{"formula": "nickel orthosilicate spinel(110) surface", "case": "terminated by a half layer of NiO2, with NiSiO2 beneath, from the bulk band edges", "xc": "r²SCAN+U", "surface EA [eV]": 3.80}
{"formula": "Cu2MgSiSe2S2", "sg": "Fmm2", "xc": "r2SCAN meta-GGA", "remark": "signs depend on the cell's orientation", "ionic contribution to the Pockels coefficient r51 [pm/V]": 0.61, "ionic contribution to the Pockels coefficient r42 [pm/V]": -0.24, "ionic contribution to the Pockels coefficient r33 [pm/V]": 0.20, "ionic contribution to the Pockels coefficient r23 [pm/V]": 0.13, "ionic contribution to the Pockels coefficient r13 [pm/V]": 0.07}
{"formula": "Ba3In2Sn2", "sg": "Immm", "xc": "r2SCAN meta-GGA", "DOS at the Fermi level [per eV per atom]": 0.35}
{"formula": "amorphous HfSiO4", "case": "Mo on Si's site, mean over sites", "xc": "HSE06 hybrid DFT", "remark": "this method missed its lab check; a learned potential made the glass", "ε_vert(0→+1) − E_VBM [eV]": 1.51, "vertical CTL (0 → +1) depth from the CBM [eV]": 4.43, "ε_vert(0→-1) − E_VBM [eV]": 5.79, "vertical CTL (0 → -1) depth from the CBM [eV]": 0.15, "ε_vert(-1→0) − E_VBM [eV]": 2.45, "vertical CTL (-1 → 0) depth from the CBM [eV]": 3.49}
{"formula": "MgZn4S4Te(11-20) surface", "sg": "R3m", "case": "7.9 Å thin film", "xc": "DFT-LDA", "remark": "doubtful: it includes the strain energy of another functional's geometry", "specific surface energy [J m-2]": 0.45}
{"formula": "amorphous Ge30Te36Se34", "xc": "r²SCAN+rVV10", "remark": "a learned potential made the glass; this method failed its lab check; its conductivities tend to be low", "Allen–Feldman thermal conductivity κ_AF at T = 600 K [W m-1 K-1]": 0.132}
{"formula": "W on GaP(110)", "xc": "r²SCAN with HSE06 band edges", "remark": "this method failed a lab check: a barrier's change between two contacts on one III–V crystal; this method failed a lab check: a barrier's change between two nitrides or other such compounds on Si or Ge", "Schottky barrier height for electrons [eV]": 1.10, "Schottky barrier height for holes [eV]": 1.14}
{"formula": "Sr2ZnSi2", "sg": "C2/m", "xc": "r2SCAN meta-GGA", "shear modulus μ [GPa]": 36.1, "modulus of elasticity [GPa]": 86.5, "Poisson's ratio ν": 0.20, "theoretical density [g/cc]": 3.87, "bulk modulus −V(∂P/∂V) [GPa]": 46.9, "universal anisotropy index A^U": 0.38}
{"formula": "GaAl2AsSb2", "sg": "Cm", "case": "(010) surface, 8.5 Å film", "xc": "WC", "remark": "doubtful: it includes the strain energy of another functional's geometry", "specific surface energy [J m-2]": 0.63}
{"formula": "GaAlO3", "sg": "R-3", "xc": "HSE06+BSE", "n_BSE(589 nm)": 1.969}
{"formula": "Mg3NiPt2", "sg": "Cmmm", "xc": "r2SCAN meta-GGA", "nickel 3d density of states at the Fermi energy per eV per nickel atom": 0.29, "platinum 5d density of states at the Fermi energy per eV per platinum atom": 0.10}
{"formula": "SbS2", "sg": "C2/m", "case": "Vac_Sb", "xc": "r²SCAN+rVV10 with HSE06 band edges", "remark": "further charges may be stable", "no. of unpaired electrons for defect charge 0": 1, "no. of unpaired electrons for defect charge -1": 0.00}
{"formula": "Zr2MnIr", "sg": "P4/mmm", "case": "193Ir Mössbauer spectrum", "xc": "r2SCAN meta-GGA", "Ir isomer shift relative to Ir metal [mm/s]": 1.42}
{"formula": "Ge4SeS3", "sg": "P-1", "case": "Sb on Se's site", "xc": "the study of a defect (r²SCAN+rVV10, along one configuration coordinate)", "full width at half height of the defect luminescence band at 300 K [eV]": 0.25, "Huang-Rhys factor of the defect": 11.7}
{"formula": "Zr3Al3N", "sg": "Fd-3m", "xc": "r2SCAN meta-GGA", "nearest-neighbour bond length d(Zr–N) [Å]": 2.29, "nearest-neighbour Al–Al distance [Å]": 2.66}
{"formula": "alpha-phosphorus sesquisulfide", "sg": "Pnma", "measured": "formation enthalpy -37 kcal/mol (298 K)", "xc": "r²SCAN+D3", "enthalpy of formation [eV per atom]": -0.15}